crystal & system & method & zero phonon line (electron capture at charge 0) [eV] & relaxation energy (electron capture at charge 0) [eV] & mean phonon energy (electron capture at charge 0) [meV] & lower bound on the Huang Rhys factor (electron capture at charge 0) & classical barrier to nonradiative capture (electron capture at charge 0) [eV] & emission peak if radiative (electron capture at charge 0) [eV] \\
\hline
chalcopyrite BeGeAs$_{2}$ & vacancy on the arsenic sublattice & r2SCAN with HSE06 band edges & 0.72 & 0.22 & 26 & 8.3 & 0.28 & 0.50 \\